Q: What does r2SCAN+rVV10 give for orthorhombic RbDyMgTe3 (Cmcm, #63)?
A: The nearest-neighbour Mg–Te distance is 2.74 angstrom, the nearest-neighbour Dy–Te distance is 3.10 angstrom and the nearest-neighbour Rb–Te distance is 3.65 angstrom.

Q: What does PBEsol give for tetragonal Sr2CaAu (P4mm, #99)?
A: The wavenumber of the lowest-lying optical phonon at the Brillouin zone centre (negative if imaginary) is 48.59 cm⁻¹, the ab-plane electron-phonon resistivity at 300 K is 21.39 micro-ohm cm, the phonon-limited resistivity along the c axis at 300 K is 17.24 micro-ohm cm, the λ is 0.195 and the electron mean free path at 300 K is 11.04 nm.

Task: estimate the r2SCAN result for the (111) facet of Pb2Gd2O7 pyrochlore (remark: may be polar).
Answer: surface energy γ 1.03 J/m^2

Q: What does PBEsol give for ilmenite-type sodium manganese trichloride ((11-20)-plane biaxial strain: +3%)?
A: The wavenumber of the lowest-lying optical phonon at the Brillouin zone centre (negative if imaginary) is 78.46 cm⁻¹.